First-principles data

NaTlCa2Br6 [R3]; r2SCAN+rVV10; electron effective mass for density of states calculations: 0.84 m0; effective density of states at the conduction band edge at 300 K: 1.9e+19 cm^-3; energy difference between the first and second conduction bands: 1.09 eV; effective mass of holes: 3.7 m0; density-of-states mass md* for holes: 5.8 m0; effective DOS Nv (T = 300 K): 3.5e+20 cm^-3
indium(I) tetrafluoroborate(100) surface [Pnma], outermost layer F (out of BF), subsurface B (out of BF) and 2 F, from the bulk band edges; HSE06; surface EA: 2.77 eV
Hf8Bi intermetallic [I4/mmm]; r2SCAN; average interband ε₂ between 800 and 2500 nm: 42
rubidium strontium uranium sulfide Rb4SrU3S12 [Im-3m]; r2SCAN shifted to the HSE06 gap with spin–orbit coupling; linear absorption coefficient (direct transitions, 589 nm): 21 per μm; ideal PCE at 0.5 μm absorber thickness (direct transitions only): 30.1 %